Calculated properties

InHCl2 [Immm]
functional: r2SCAN meta-GGA
crystal density: 3.51 g cm⁻³
atomisation energy per atom: 2.69 eV per atom

Sr13Ni2Zn4 [Immm, No. 71]
functional: r2SCAN meta-GGA
crystal density: 3.30 g cm⁻³
atomisation energy per atom: 2.06 eV per atom

Sc2Zr3Si3C [P6_3/mcm, No. 193]
functional: r2SCAN meta-GGA
crystal density: 4.91 g cm⁻³
E_hull (compound itself excluded from the hull): 18 meV/atom
atomisation energy per atom: 6.09 eV per atom
Fermi-level density of states: 0.42 per eV per atom

Sc4Be3Ge4 [P-6m2, No. 187]
functional: r2SCAN meta-GGA
crystal density: 4.51 g cm⁻³
E_hull (compound itself excluded from the hull): 68 meV/atom
atomisation energy per atom: 4.54 eV per atom
Fermi-level density of states: 0.51 per eV per atom